First-principles data

CeFeSiN (P4/nmm, tetragonal) by r²SCAN => orbital-resolved DOS at EF for Ce 5d (eV⁻¹ per Ce atom) 0.29, orbital-resolved DOS at EF for Ce 4f (eV⁻¹ per Ce atom) 1.96, orbital-resolved DOS at EF for Fe 3d (eV⁻¹ per Fe atom) 0.35, orbital-resolved DOS at EF for Si 3p (eV⁻¹ per Si atom) 0.17, orbital-resolved DOS at EF for N 2p (eV⁻¹ per N atom) 0.036
Nb₁₄FeIr (P4/mmm, tetragonal) by r²SCAN => orbital-resolved DOS at EF for Nb 4d (eV⁻¹ per Nb atom) 0.70, orbital-resolved DOS at EF for Fe 3d (eV⁻¹ per Fe atom) 0.86, orbital-resolved DOS at EF for Ir 5d (eV⁻¹ per Ir atom) 0.36